{"formula": "hexagonal MoP", "xc": "r2SCAN", "resistivity ρ at 300 K [micro-ohm cm]": 11.1}
{"formula": "Bi2Ge2Te5", "sg": "P-3m1, no. 164", "experiment": "density = 7.28 g/cm³ (trigonal, 87 K, from X-ray cell)", "xc": "r2SCAN+D4", "density [g cm⁻³]": 6.81, "energy relative to competing phases [meV atom⁻¹]": 46}
{"formula": "MgHgAsO4", "sg": "P-1", "xc": "HSE06", "calculated minimum direct band gap [eV]": 4.09}
{"formula": "ordered CuIn0.5Al0.5O2", "sg": "P-3m1, no. 164", "case": "(10-10) facet, 5.4 Å film", "xc": "PBE+U+D3(BJ)", "remark": "doubtful: it includes the strain energy of another functional's geometry", "surface energy [J/m2]": 0.97}